First-principles data

Q: What does r2SCAN meta-GGA give for ScMnGa (space group #74)?
A: The cell volume (12 atoms) is 205.7 Å³ and the volume per atom is 17.14 Å³.

Q: What does r2SCAN+D3(BJ)-ATM give for CaTlO6Br (space group P312)?
A: The cell volume is 120.1 Å³ and the number of atoms in the cell is 9.

Q: What does DFT-LDA give for MgBrAt (space group #12)?
A: The cell volume is 371.3 Å³ and the number of formula units Z is 4.

Q: What does r2SCAN+D3(BJ)-ATM give for WMoSe₄ (space group #59)?
A: The cell volume is 249.6 Å³ and the number of formula units Z is 2.